First-principles data

InGaS3 (Cmc21), In on Ga's site, in the growth that favours it most / r²SCAN+rVV10 with HSE06 band edges / formation energy with Fermi level at valence band top (charge +2) 0.05 eV / formation energy with Fermi level at valence band top (charge +1) 0.04 eV / formation energy with Fermi level at valence band top (charge 0) 0.15 eV / formation energy with Fermi level at valence band top (charge -1) 3.39 eV
Ca2Mg(PO4)2·2H2O (P-1), Mg on Ca's site, in the growth that favours it most / r²SCAN with HSE06 band edges (remark: further charges may be stable) / formation energy with Fermi level in mid gap 0.54 eV
orthorhombic MgHgS2 (Pmc21) / r²SCAN / mean phonon frequency (Mg) 254 cm-1 / mean phonon frequency (Hg) 57 cm-1 / mean phonon frequency (S) 237 cm-1
3C-silicon carbide (F-43m), B_{Si}–B_{Si} pair / r²SCAN / lowest energy found relative to the nearest pair (charge -2, 4.36 Å apart) -0.20 eV
monoclinic Pb4(BO3)2(SO4) (P21/c), on the r2SCAN structure / HSE / theoretical least direct gap 4.39 eV; vs experimental value: band gap 4.03 eV (monoclinic)
BaAg2RuF8 (P2/m) / r²SCAN / energy above hull 63 meV/atom / cohesive energy 4.03 eV/atom / density 5.33 g/cm³
Sr2BN2Cl (Pnma), neutral Sr vacancy, site 4c at 0.17 0.25 0.56, Sr-rich / r²SCAN / unrelaxed formation energy 7.47 eV / change of net moment 2 μB
Ac4RhPtBr2 (P2/m) / r²SCAN+rVV10 / absorption of a small sphere in water (400 to 700 nm) 22 μm²/μm³ / absorption of a small sphere in water (700 to 1350 nm) 7.7 μm²/μm³
tetragonal ScPt2Ni (I4/mmm) / HISS / theoretical band gap 0.00 eV
hexagonal Ru(0001) with a hexagonal TaSi2(0001) overlayer / r²SCAN+rVV10 / work of separation 5.61 J/m² / shortest distance across 2.49 Å / contact potential -1.00 eV
monoclinic SrSn3S4 (Pm) / r²SCAN+rVV10 / bulk modulus 42 GPa
HfTiC (Pmmn) / r²SCAN / electrons per atom (filled shells, Hf 5d) 3.0 / band centre from the Fermi level (filled shells, Hf 5d) -2.03 eV / electrons per atom (filled shells, Ti 3d) 2.8 / band centre from the Fermi level (filled shells, Ti 3d) -2.35 eV / electrons per atom (filled shells, C 2p) 3.4 / band centre from the Fermi level (filled shells, C 2p) -3.49 eV
KNH2SO3 (Pbcm) / r²SCAN / rms displacement along one axis at 298 K (K) 0.148 Å / rms displacement along one axis at 298 K (N) 0.146 Å / rms displacement along one axis at 298 K (H) 0.207 Å / rms displacement along one axis at 298 K (S) 0.121 Å / rms displacement along one axis at 298 K (O) 0.159 Å
Ag with V in solid solution (450 K) / r²SCAN / free energy of segregation to grain boundaries -0.033 eV / segregation energy at the deepest site -0.056 eV / volume added per dissolved atom -0.747 Å³
tetragonal MgCdTe2 (P-4m2), +2.4% biaxial strain in the (001) plane, other dimensions held / r²SCAN / mean distance to the nearest neighbour 2.853 Å / shortest distance from Cd to its first shell of neighbours 2.886 Å / longest distance from Cd to its first shell of neighbours 2.886 Å
tetragonal SrAu2Sn2 (I4/mmm) / r²SCAN / resistivity times mean free path along worst axis 15.6 ×10⁻¹⁶ Ω m²
triclinic Se2S (P1) / r²SCAN and r²SCAN+rVV10 (remark: signs depend on the cell's orientation) / electrons' part of the Pockels coefficient (r22) -3.03 pm/V / electrons' part of the Pockels coefficient (r11) -0.79 pm/V / electrons' part of the Pockels coefficient (r12) -0.22 pm/V / electrons' part of the Pockels coefficient (r33) -0.37 pm/V / electrons' part of the Pockels coefficient (r31) -0.01 pm/V / electrons' part of the Pockels coefficient (r51) -0.28 pm/V
orthorhombic Cu2Ni2InSb (Imm2), 1 + 1 superlattice / WC (remark: doubtful: it includes the strain energy of another functional's geometry) / energy of formation 0.03 eV/atom
thortveitite (scandium disilicate) (C2/m) / HSE06, of the electrons alone, at long wavelengths / birefringence 0.062 / refractive index 1.778; vs experimental value: refractive index 1.809 (thortveitite, single crystal, at 589 nm, greatest principal value)
Li4P2O7 (P21/c) / r²SCAN / energy above hull 0.0 meV/atom / cohesive energy 5.08 eV/atom / density 2.37 g/cm³
HfS2 (P-3m1) / r²SCAN / theoretical least direct gap 2.29 eV
rhombohedral potassium niobate (R3m) / r²SCAN / density 4.60 g/cm³ / energy above competing phases -65 meV/atom / cohesive energy 5.92 eV/atom; vs experimental value: KNbO3 (Amm2): density 4630 kg/m³ (single crystal)
tetragonal InGaP2(100) [zincblende (110)] covered by tetragonal AlInAs2(100) [zincblende (110)] / HSE (remark: not checked against measurements) / valence offset (film less substrate) 0.31 eV / conduction offset (film less substrate) -0.07 eV
orthorhombic YPd4Si (Cmmm) / r²SCAN / elastic constant (C44) 16.2 GPa / elastic constant (C55) 70.6 GPa / elastic constant (C66) 41.2 GPa